Computed values

When the Zr-Mo-Pd compound Zr2MoPd (#123) is calculated with r2SCAN+rVV10, the cell volume V is 73.36 Å³ and the number of atoms in the cell is 4.
We ran PBEsol on the Sc-Mn-Pd compound ScMn3Pd12 (#123) and found that its cell volume V (16 atoms) is 232.9 Å³.
We ran r2SCAN+rVV10 on Rb3H2(OH) (#6) and found that its cell volume V (Z = 1) is 147.6 Å³ and its volume per atom is 21.09 Å³.
When the zirconium gallium carbide Zr5Ga2C3 (#166) is calculated with LDA, the cell volume V (hexagonal axes, Z = 3) is 464.5 Å³.
We ran r2SCAN on the Fe-Co compound Fe2Co (#164) and found that its cell volume V is 34.38 Å³ and its number of formula units Z is 1.
When InHfIr2 (I4/mmm) is calculated with r2SCAN, the cell volume V is 134.8 Å³ and the number of atoms in the cell is 8.
We ran r2SCAN on the Rh-Ga compound Rh6Ga5 (#139) and found that its cell volume V is 299.2 Å³, its number of atoms in the cell is 22 and its volume per atom is 13.60 Å³.
When the Pt-Al compound Pt2Al (#194) is calculated with PET-OMat-S (machine-learned potential), the cell volume V is 90.41 Å³ and the number of atoms in the cell is 6.